Crystal, Symmetry, Functional, Result
Na3Cd2SbO6, C2/m, r²SCAN, elastic stiffness constant C11 200 GPa; elastic stiffness constant C12 83.4 GPa; elastic stiffness constant C13 40.8 GPa; elastic stiffness constant C22 206 GPa; elastic stiffness constant C23 34.9 GPa; elastic stiffness constant C33 141 GPa
Y6AlSi2, "Immm, No. 71", r²SCAN, elastic stiffness constant C11 112 GPa; elastic stiffness constant C12 40.9 GPa; elastic stiffness constant C13 39.0 GPa; elastic stiffness constant C23 44.3 GPa; elastic stiffness constant C33 102 GPa
Y2CuAl3, "Cm, No. 8", r²SCAN, elastic stiffness constant C46 3.8 GPa
AgBiP2S6, P-1, r2SCAN+rVV10, elastic stiffness constant C44 23.5 GPa; elastic stiffness constant C55 20.4 GPa; elastic stiffness constant C66 13.6 GPa; elastic stiffness constant C14 -8.0 GPa; elastic stiffness constant C15 0.3 GPa; elastic stiffness constant C16 0.5 GPa
Mg3RuRh2Ga3, "P-62m, No. 189", r²SCAN, elastic stiffness constant C11 208 GPa; elastic stiffness constant C12 109 GPa; elastic stiffness constant C13 80.9 GPa; elastic stiffness constant C33 151 GPa; elastic stiffness constant C44 46.4 GPa
BaSbS2F, "P-1, No. 2", r2SCAN+rVV10, elastic stiffness constant C24 0.4 GPa; elastic stiffness constant C25 1.2 GPa; elastic stiffness constant C26 0.3 GPa; elastic stiffness constant C34 0.6 GPa; elastic stiffness constant C35 6.2 GPa; elastic stiffness constant C36 0.5 GPa
Ca2HfNbAs4, "P2/m, No. 10", r²SCAN, elastic stiffness constant C46 24.9 GPa
Rb4Ag2SbP, "Amm2, No. 38", r2SCAN+rVV10, elastic stiffness constant C44 3.5 GPa; elastic stiffness constant C55 18.3 GPa; elastic stiffness constant C66 5.8 GPa
Ba2RhPtSn4, "Amm2, No. 38", r²SCAN, elastic stiffness constant C44 14.0 GPa; elastic stiffness constant C55 21.1 GPa; elastic stiffness constant C66 50.8 GPa
CaMg14VO16, "P4/mmm, No. 123", r2SCAN+U, elastic stiffness constant C11 309 GPa; elastic stiffness constant C12 92.1 GPa; elastic stiffness constant C13 88.6 GPa; elastic stiffness constant C33 306 GPa; elastic stiffness constant C44 137 GPa; elastic stiffness constant C66 139 GPa
Ba3Au2As4, "C2/m, No. 12", r2SCAN+rVV10, elastic stiffness constant C44 20.5 GPa; elastic stiffness constant C55 27.5 GPa; elastic stiffness constant C66 22.6 GPa; elastic stiffness constant C15 -0.9 GPa; elastic stiffness constant C25 -11.0 GPa; elastic stiffness constant C35 -5.4 GPa
MnNb3(PO4)6, P1, r2SCAN+U, elastic stiffness constant C45 -6.2 GPa; elastic stiffness constant C46 -24.4 GPa; elastic stiffness constant C56 6.0 GPa
Ba7Au4O, C2/m, r²SCAN, elastic stiffness constant C44 17.9 GPa; elastic stiffness constant C55 8.1 GPa; elastic stiffness constant C66 6.5 GPa; elastic stiffness constant C15 6.4 GPa; elastic stiffness constant C25 -4.8 GPa; elastic stiffness constant C35 -4.3 GPa
CaSb10O10S6, "C2/c, No. 15", r²SCAN, elastic stiffness constant C46 -0.2 GPa
Sc2CrSi2, C2/m, r²SCAN, elastic stiffness constant C46 -1.8 GPa
wurtzite gallium antimonide, "P6_3mc, No. 186", r2SCAN+rVV10 and r2SCAN, elastic stiffness constant C11 107 GPa; elastic stiffness constant C12 35.8 GPa; elastic stiffness constant C13 22.7 GPa; elastic stiffness constant C33 126 GPa; elastic stiffness constant C44 27.9 GPa
AgPd(IO3)3, "P-1, No. 2", r²SCAN, elastic stiffness constant C11 32.5 GPa; elastic stiffness constant C12 21.0 GPa; elastic stiffness constant C13 24.6 GPa; elastic stiffness constant C22 35.0 GPa; elastic stiffness constant C23 22.0 GPa; elastic stiffness constant C33 58.7 GPa
LaFe2Ga2B, P4/mmm, r²SCAN, elastic stiffness constant C11 223 GPa; elastic stiffness constant C12 46.3 GPa; elastic stiffness constant C13 56.2 GPa; elastic stiffness constant C33 186 GPa; elastic stiffness constant C44 79.8 GPa; elastic stiffness constant C66 58.4 GPa
Nb4GeSiC2, "P-6m2, No. 187", r²SCAN, elastic stiffness constant C11 306 GPa; elastic stiffness constant C12 139 GPa; elastic stiffness constant C13 171 GPa; elastic stiffness constant C33 328 GPa; elastic stiffness constant C44 185 GPa
Mo4Ir5Zn, "P4/mmm, No. 123", r²SCAN, elastic stiffness constant C11 602 GPa; elastic stiffness constant C12 104 GPa; elastic stiffness constant C13 213 GPa; elastic stiffness constant C33 452 GPa; elastic stiffness constant C44 194 GPa; elastic stiffness constant C66 108 GPa
TiTaO4, "Pc, No. 7", r2SCAN+U, elastic stiffness constant C46 18.4 GPa
Mg6MnS8, "Fm-3m, No. 225", r²SCAN, elastic stiffness constant C11 136 GPa; elastic stiffness constant C12 38.1 GPa; elastic stiffness constant C44 47.1 GPa
Ge2SeS, "R3m, No. 160", r2SCAN+rVV10, elastic stiffness constant C11 78.6 GPa; elastic stiffness constant C12 22.7 GPa; elastic stiffness constant C13 19.1 GPa; elastic stiffness constant C33 14.5 GPa; elastic stiffness constant C44 9.0 GPa; elastic stiffness constant C14 -3.2 GPa
Mg17PtAl11, "Cm, No. 8", r²SCAN, elastic stiffness constant C46 1.4 GPa
Pt5Bi8I3, C2/m, r2SCAN+rVV10, elastic stiffness constant C11 74.4 GPa; elastic stiffness constant C12 32.0 GPa; elastic stiffness constant C13 31.7 GPa; elastic stiffness constant C22 85.3 GPa; elastic stiffness constant C23 43.5 GPa; elastic stiffness constant C33 78.8 GPa
Lu7YO12, "I2_12_12_1, No. 24", r²SCAN, elastic stiffness constant C44 81.3 GPa; elastic stiffness constant C55 82.0 GPa; elastic stiffness constant C66 82.6 GPa
C12H11ClN2O, "P2_1, No. 4", r2SCAN+rVV10, elastic stiffness constant C46 3.4 GPa
La2MnFeO6, "C2/m, No. 12", r2SCAN+U, elastic stiffness constant C11 273 GPa; elastic stiffness constant C12 105 GPa; elastic stiffness constant C13 123 GPa; elastic stiffness constant C22 295 GPa; elastic stiffness constant C23 106 GPa; elastic stiffness constant C33 266 GPa
TiMnPd6, "P4/mmm, No. 123", r²SCAN, elastic stiffness constant C11 221 GPa; elastic stiffness constant C12 155 GPa; elastic stiffness constant C13 150 GPa; elastic stiffness constant C33 222 GPa; elastic stiffness constant C44 99.0 GPa; elastic stiffness constant C66 105 GPa
La6AsTe5, "C2/m, No. 12", r2SCAN+rVV10, elastic stiffness constant C11 99.4 GPa; elastic stiffness constant C12 33.4 GPa; elastic stiffness constant C13 50.3 GPa; elastic stiffness constant C22 98.9 GPa; elastic stiffness constant C23 50.0 GPa; elastic stiffness constant C33 81.3 GPa
Chevrel-phase YMo6Se8, -, r²SCAN, elastic stiffness constant C15 2.3 GPa
Sc4BiPSe2, "P2/m, No. 10", r²SCAN, elastic stiffness constant C44 62.6 GPa; elastic stiffness constant C55 58.3 GPa; elastic stiffness constant C66 53.5 GPa; elastic stiffness constant C15 -13.2 GPa; elastic stiffness constant C25 14.3 GPa; elastic stiffness constant C35 2.3 GPa